DFT results

compound & space group & theory & result \\
\hline
HfZr$_2$O$_6$ & Cm & GGA-PBEsol & cell volume V 243.0 Å³; number of atoms in the cell 18 \\
Ni$_2$Fe$_3$F$_{10}$ & C2/m & r2SCAN+U & cell volume V 363.0 Å³; number of formula units Z 2 \\
NiAgIn$_2$ & P2/m & DFT-LDA & cell volume V 225.3 Å³; number of formula units Z 3 \\
C$_6$H$_6$N$_2$O$_2$Te & P$\bar{1}$ & r2SCAN+D3(BJ) & cell volume V 388.0 Å³; number of formula units Z 2; volume per atom 11.41 Å³ \\